DFT results

tetragonal AlAg$_{6}$Mg$_{2}$ in P4$_{2}$/mnm, No. 136; DFT (r2SCAN); plasma frequency 6.14 eV; rms Fermi velocity 10.2 ×10⁵ m/s; resistivity times mean free path 14.0 ×10⁻¹⁶ Ω m²; lowest plasma frequency 5.74 eV; highest plasma frequency 6.87 eV; resistivity times mean free path along best axis 11.2 ×10⁻¹⁶ Ω m²
tetragonal Ga$_{2}$Pd$_{4}$Y in P4$_{2}$/mnm, No. 136; DFT (r2SCAN); plasma frequency 4.16 eV; rms Fermi velocity 5.70 ×10⁵ m/s; resistivity times mean free path 17.0 ×10⁻¹⁶ Ω m²; lowest plasma frequency 3.59 eV; highest plasma frequency 5.10 eV; resistivity times mean free path along best axis 11.8 ×10⁻¹⁶ Ω m²
CuAsO3 in R-3; DFT (r2SCAN); plasma frequency 0.68 eV; rms Fermi velocity 1.56 ×10⁵ m/s; resistivity times mean free path 278 ×10⁻¹⁶ Ω m²; lowest plasma frequency 0.60 eV; highest plasma frequency 0.72 eV; resistivity times mean free path along best axis 259 ×10⁻¹⁶ Ω m²
rhombohedral Sn$_{2}$Au$_{15}$La$_{2}$ in R$\bar{3}$m, No. 166; DFT (r2SCAN); plasma frequency 3.75 eV; rms Fermi velocity 5.20 ×10⁵ m/s; resistivity times mean free path 19.6 ×10⁻¹⁶ Ω m²; lowest plasma frequency 3.16 eV; highest plasma frequency 4.70 eV; resistivity times mean free path along best axis 13.4 ×10⁻¹⁶ Ω m²
monoclinic Cu$_{4}$Pt$_{3}$Ni$_{2}$ in C2/m, No. 12; DFT (r2SCAN); plasma frequency 5.23 eV; rms Fermi velocity 4.74 ×10⁵ m/s; resistivity times mean free path 9.65 ×10⁻¹⁶ Ω m²; lowest plasma frequency 4.55 eV; highest plasma frequency 6.29 eV; resistivity times mean free path along best axis 6.10 ×10⁻¹⁶ Ω m²
orthorhombic GaRh$_{6}$V$_{5}$ in Immm, No. 71; DFT (r2SCAN); plasma frequency 2.45 eV; rms Fermi velocity 2.78 ×10⁵ m/s; resistivity times mean free path 24.4 ×10⁻¹⁶ Ω m²; lowest plasma frequency 1.49 eV; highest plasma frequency 2.95 eV; resistivity times mean free path along best axis 16.1 ×10⁻¹⁶ Ω m²
monoclinic Au$_{6}$AgZr in C2/m, No. 12; DFT (r2SCAN); plasma frequency 4.48 eV; rms Fermi velocity 5.94 ×10⁵ m/s; resistivity times mean free path 15.8 ×10⁻¹⁶ Ω m²; lowest plasma frequency 4.14 eV; highest plasma frequency 4.77 eV; resistivity times mean free path along best axis 14.5 ×10⁻¹⁶ Ω m²
tetragonal Ga$_{2}$Ni$_{2}$Sc in I4/mmm, No. 139; DFT (r2SCAN); plasma frequency 4.49 eV; rms Fermi velocity 4.39 ×10⁵ m/s; resistivity times mean free path 11.4 ×10⁻¹⁶ Ω m²; lowest plasma frequency 3.56 eV; highest plasma frequency 4.88 eV; resistivity times mean free path along best axis 9.49 ×10⁻¹⁶ Ω m²
tetragonal Ag$_{4}$Pd$_{4}$Mg in I4/mmm, No. 139; DFT (r2SCAN); plasma frequency 6.28 eV; rms Fermi velocity 8.83 ×10⁵ m/s; resistivity times mean free path 11.4 ×10⁻¹⁶ Ω m²; lowest plasma frequency 5.99 eV; highest plasma frequency 6.42 eV; resistivity times mean free path along best axis 11.2 ×10⁻¹⁶ Ω m²
tetragonal In$_{4}$Ti$_{2}$Mg in I4/mmm, No. 139; DFT (r2SCAN); plasma frequency 3.68 eV; rms Fermi velocity 5.73 ×10⁵ m/s; resistivity times mean free path 22.2 ×10⁻¹⁶ Ω m²; lowest plasma frequency 3.45 eV; highest plasma frequency 4.11 eV; resistivity times mean free path along best axis 19.0 ×10⁻¹⁶ Ω m²
YRh6Ge3Si in P-6m2; DFT (r2SCAN); plasma frequency 3.19 eV; rms Fermi velocity 4.09 ×10⁵ m/s; resistivity times mean free path 21.5 ×10⁻¹⁶ Ω m²; lowest plasma frequency 3.09 eV; highest plasma frequency 3.37 eV; resistivity times mean free path along best axis 20.3 ×10⁻¹⁶ Ω m²
Ca3Ga3Si in C2/m; DFT (r2SCAN); plasma frequency 2.60 eV; rms Fermi velocity 3.37 ×10⁵ m/s; resistivity times mean free path 27.7 ×10⁻¹⁶ Ω m²; lowest plasma frequency 1.57 eV; highest plasma frequency 3.82 eV; resistivity times mean free path along best axis 14.6 ×10⁻¹⁶ Ω m²
tetragonal AlTiZrHf in I$\bar{4}$m2, No. 119; DFT (r2SCAN); plasma frequency 2.92 eV; rms Fermi velocity 2.25 ×10⁵ m/s; resistivity times mean free path 14.9 ×10⁻¹⁶ Ω m²; lowest plasma frequency 1.81 eV; highest plasma frequency 3.34 eV; resistivity times mean free path along best axis 11.8 ×10⁻¹⁶ Ω m²
orthorhombic Sn$_{3}$SbAs$_{2}$ in Fmm2, No. 42; r2SCAN+rVV10; plasma frequency 6.48 eV; rms Fermi velocity 12.3 ×10⁵ m/s; resistivity times mean free path 15.1 ×10⁻¹⁶ Ω m²; lowest plasma frequency 2.86 eV; highest plasma frequency 7.98 eV; resistivity times mean free path along best axis 10.0 ×10⁻¹⁶ Ω m²
tetragonal AlVFe$_{2}$ in P4/mmm, No. 123; DFT (r2SCAN); plasma frequency 2.09 eV; rms Fermi velocity 2.43 ×10⁵ m/s; resistivity times mean free path 38.9 ×10⁻¹⁶ Ω m²; lowest plasma frequency 1.63 eV; highest plasma frequency 2.29 eV; resistivity times mean free path along best axis 31.6 ×10⁻¹⁶ Ω m²
tetragonal PdNiO in P4/mmm, No. 123; DFT (r2SCAN); plasma frequency 4.55 eV; rms Fermi velocity 4.77 ×10⁵ m/s; resistivity times mean free path 12.1 ×10⁻¹⁶ Ω m²; lowest plasma frequency 3.46 eV; highest plasma frequency 6.17 eV; resistivity times mean free path along best axis 6.44 ×10⁻¹⁶ Ω m²